{"compound": "SrI2·6H2O", "space_group": "P321", "method": "r²SCAN+rVV10", "I quadrupolar coupling constant CQ (absolute value) [MHz]": 189, "highest ν_NQR(I) [MHz]": 56.8}
{"compound": "monoclinic Fe₂Au₆Ni", "space_group": "C2/m, No. 12", "method": "mBEEF", "remark": "doubtful: it includes the strain energy of another functional's geometry", "E_form [eV atom⁻¹]": -0.02}
{"compound": "rhombohedral HfZrZn₁₇", "space_group": "R3m, No. 160", "method": "r2SCAN", "electric field gradient (EFG) Vzz at hafnium nuclei [×10²¹ V/m²]": 3.99, "(Vxx − Vyy)/Vzz at the Hf site": 0.00, "Hf quadrupolar coupling constant CQ (absolute value) [MHz]": 325, "highest ν_NQR(Hf) [MHz]": 69.7, "electric field gradient (EFG) Vzz at zirconium nuclei [×10²¹ V/m²]": 1.39, "(Vxx − Vyy)/Vzz at the Zr site": 0.00}
{"compound": "orthorhombic TlCuThSe₃", "space_group": "Cmcm, No. 63", "system": "selenium vacancy defect (VSe), site 8f at 0 0.37 0.57", "method": "r²SCAN+rVV10 with HSE06 band edges", "remark": "further charges may be stable", "ZPL energy for hole capture by the 0 charge state [eV]": 1.18, "lattice reorganization energy λ (h⁺ capture, initial q = 0) [eV]": 0.58, "average phonon energy for hole capture in charge state 0 [meV]": 13, "lower limit on the Huang–Rhys factor for hole capture by a center of charge 0": 45.4, "classical nonradiative hole-trapping barrier (defect charge 0 before capture) [eV]": 0.16, "emission peak energy for radiative hole capture in charge state 0 [eV]": 0.61}
{"compound": "Nb12PtSn3", "space_group": "Pmmm", "method": "r2SCAN", "ρλ along the worst axis [×10⁻¹⁶ Ω m²]": 28.6}
{"compound": "monoclinic Zr₂Sn₃S₇Se₃", "space_group": "Cm, No. 8", "system": "2D form, 2 layers", "method": "rVV10", "cleaving energy [J m-2]": 0.38}
{"compound": "orthorhombic HfRu₄Al₃", "space_group": "Pmmm, No. 47", "method": "r2SCAN", "stiffness coefficient c11 [GPa]": 344, "stiffness coefficient c12 [GPa]": 151, "stiffness coefficient c13 [GPa]": 145, "stiffness coefficient c22 [GPa]": 349, "stiffness coefficient c23 [GPa]": 145, "stiffness coefficient c33 [GPa]": 359}
{"compound": "NaTl2AgF6", "space_group": "R3", "method": "r²SCAN with spin–orbit coupling", "spin splitting of the valence band [meV]": 86, "energy separation of the spin-split conduction bands [meV]": 0.00, "coefficient α of the linear-in-k spin splitting in the conduction band [eV Å]": 0.06}
{"compound": "a-Ta₂O₅–La₂O₃ (57 mol% Ta₂O₅, 43 mol% La₂O₃)", "method": "r²SCAN+rVV10", "remark": "a learned potential made the glass", "harmonic specific heat at 500 K [J/(g K)]": 0.351, "harmonic specific heat at 600 K [J/(g K)]": 0.362}
{"compound": "LiY2AgSe4", "space_group": "P2/m", "method": "r2SCAN", "shortest Y–Se distance [Å]": 2.85, "shortest Li–Se distance [Å]": 2.88, "shortest Ag–Se distance [Å]": 2.89}
{"compound": "monoclinic Tl₂SnS₃", "space_group": "C2/m, No. 12", "experiment": "band gap = 1.44 eV (monoclinic)", "method": "r²SCAN0", "calculated Eg^dir [eV]": 2.56}
{"compound": "monoclinic BaS₄O₁₃", "space_group": "C2/c, No. 15", "method": "r²SCAN with spin–orbit coupling", "r2SCAN gap with SOC [eV]": 5.73}
{"compound": "B2 GdAu", "method": "r2SCAN", "interband contribution to ε2 at 0.5 eV": 27, "interband contribution to ε2 at 0.75 eV": 41, "interband contribution to ε2 at 1 eV": 42, "interband contribution to ε2 at 1.25 eV": 23, "interband contribution to ε2 at 1.5 eV": 15, "interband contribution to ε2 at 2 eV": 9.9}
{"compound": "monoclinic CaAl₂SiO₆", "space_group": "Cc, No. 9", "experiment": "CaAl2SiO6 (Ca-Tschermak clinopyroxene, C2/c): formation enthalpy = -3280.2 kJ/mol (298 K)", "method": "HSE06", "E_form [eV atom⁻¹]": -3.14}
{"compound": "cubic Ir₄N", "space_group": "Pm3̄m, No. 221", "method": "optB86b-vdW", "remark": "without LO-TO splitting", "top zone-centre optical mode [cm^-1]": 233}
{"compound": "trigonal MgLaAgP₂", "space_group": "P3m1, No. 156", "system": "on the lattice of MgLaAuP2", "method": "PBE0", "calculated direct band gap [eV]": 2.688}